Calculated properties

r2SCAN predicts that NaCl-type ScSe (at 300 K) has an ω at 50% κ_ph accumulation of 84 1/cm and an ω at 90% κ_ph accumulation of 195 1/cm.
r2SCAN predicts that InGa₃N₄ in P3m1 (at 300 K) has an ω at 50% κ_ph accumulation of 99 1/cm and an ω at 90% κ_ph accumulation of 197 1/cm.
r2SCAN+U gives ZnCoCr4O8 in F-43m (at 300 K) an ω at 50% κ_ph accumulation of 81 1/cm and an ω at 90% κ_ph accumulation of 234 1/cm.
r2SCAN+rVV10 gives SiSeS in P21/c (at 600 K) an ω at 50% κ_ph accumulation of 44 1/cm and an ω at 90% κ_ph accumulation of 197 1/cm.
r2SCAN predicts that Ba₂SrIrO₆ in C2/m (at 300 K) has an ω at 50% κ_ph accumulation of 57 1/cm and an ω at 90% κ_ph accumulation of 244 1/cm.
r2SCAN gives Ba₂HfSnO₆ in Fm-3m (at 600 K) an ω at 50% κ_ph accumulation of 85 1/cm and an ω at 90% κ_ph accumulation of 293 1/cm.
r2SCAN+U gives AgFe(SeO₄)₂ in C2/m (at 300 K) an ω at 90% κ_ph accumulation of 316 1/cm.
r2SCAN predicts that Ca₆HfO₈ in Fm-3m (at 300 K) has an ω at 50% κ_ph accumulation of 69 1/cm and an ω at 90% κ_ph accumulation of 204 1/cm.
r2SCAN+U predicts that NaLiNi(PO₄)F in P2₁/c (at 300 K) has an ω at 50% κ_ph accumulation of 64 1/cm and an ω at 90% κ_ph accumulation of 199 1/cm.
r2SCAN+U gives Mg31NiO32 in Pm-3m (at 600 K) an ω at 50% κ_ph accumulation of 78 1/cm and an ω at 90% κ_ph accumulation of 359 1/cm.
r2SCAN predicts that BiScIrO₆ in P-31c (at 600 K) has an ω at 50% κ_ph accumulation of 52 1/cm and an ω at 90% κ_ph accumulation of 423 1/cm.
r2SCAN+rVV10 predicts that AlPSe₄ in P-42c (at 300 K) has an ω at 50% κ_ph accumulation of 98 1/cm and an ω at 90% κ_ph accumulation of 235 1/cm.
r2SCAN gives AgAsSeO₆ in P312 (at 600 K) an ω at 50% κ_ph accumulation of 194 1/cm and an ω at 90% κ_ph accumulation of 422 1/cm.
r2SCAN predicts that Na2LiGaAs2 in Cmce (at 300 K) has an ω at 50% κ_ph accumulation of 53 1/cm and an ω at 90% κ_ph accumulation of 103 1/cm.
r2SCAN+U gives AgNi₂CoF₈ in Cmmm (at 300 K) an ω at 50% κ_ph accumulation of 78 1/cm and an ω at 90% κ_ph accumulation of 205 1/cm.
r2SCAN gives α-La₂W₂O₉ (at 300 K) an ω at 50% κ_ph accumulation of 51 1/cm and an ω at 90% κ_ph accumulation of 290 1/cm.
r2SCAN+U gives Fe₂(SeO₃)₃ in P6₃/m (at 300 K) an ω at 50% κ_ph accumulation of 43 1/cm and an ω at 90% κ_ph accumulation of 131 1/cm.
r2SCAN gives BaSrSn in Pnma (at 600 K) an ω at 50% κ_ph accumulation of 31 1/cm and an ω at 90% κ_ph accumulation of 79 1/cm.
r2SCAN predicts that Cs3Ga2F9 in P63/mmc (at 300 K) has an ω at 50% κ_ph accumulation of 36 1/cm and an ω at 90% κ_ph accumulation of 246 1/cm.
r2SCAN predicts that cubic CaF₂ (at 300 K) has an ω at 50% κ_ph accumulation of 135 1/cm and an ω at 90% κ_ph accumulation of 273 1/cm.
r2SCAN+U predicts that CoSc2TiO6 in R3 (at 600 K) has an ω at 50% κ_ph accumulation of 79 1/cm and an ω at 90% κ_ph accumulation of 205 1/cm.
r2SCAN+U gives ZnFeP₂O₇ in P-1 (at 600 K) an ω at 50% κ_ph accumulation of 81 1/cm and an ω at 90% κ_ph accumulation of 416 1/cm.
r2SCAN predicts that DyMoB₄ in Pbam (at 300 K) has an ω at 50% κ_ph accumulation of 76 1/cm and an ω at 90% κ_ph accumulation of 135 1/cm.
r2SCAN predicts that Ba₂GeSi₃O₁₀ in P2₁ (at 300 K) has an ω at 50% κ_ph accumulation of 49 1/cm and an ω at 90% κ_ph accumulation of 368 1/cm.